SnPt6Ta (P4/mmm, #123) | optB88-vdW | E_f: -0.51 eV per atom
Al6MnGe2 (P-62m, #189) | HSE06 | E_f: 0.13 eV per atom
NiW3Ta2 (R-3m, #166) | MACE-MPA-0 (machine-learned potential) | E_f: 0.00 eV per atom
ZrHf4 (I4/m, #87) | HSE06 | E_f: 0.11 eV per atom
U3Rb4Si4O17 (C2/m, #12) | r²SCAN+U | E_f: -3.12 eV per atom
C13H11N (Pc, #7) | r²SCAN+rVV10 | E_f: 0.02 eV per atom
ZnCdS2 (Pna2_1, #33) | PET-MAD-S 1.6 (machine-learned potential) | E_f: -0.92 eV per atom
alpha-quartz-type GaAsO4 | r²SCAN+rVV10 | E_f: -1.69 eV per atom [expt.: formation enthalpy = -240.6 kcal/mol (298 K)]
Zn4SSe2Te (P3m1) | PET-OMat-S (machine-learned potential) | E_f: -0.64 eV per atom
Ca3Al2GaSi2TaO14 (C2) | LDA (remark: doubtful: it includes the strain energy of another functional's geometry) | E_f: -3.29 eV per atom
As (Cmce) | r²SCAN+rVV10 | E_f: 0.00 eV per atom [expt.: As (γ, yellow, cubic): formation enthalpy = 3.5 kcal/mol (298 K, relative to gray alpha As)]
In2Au2S3Se (C2, #5) | r2SCAN | E_f: -0.46 eV per atom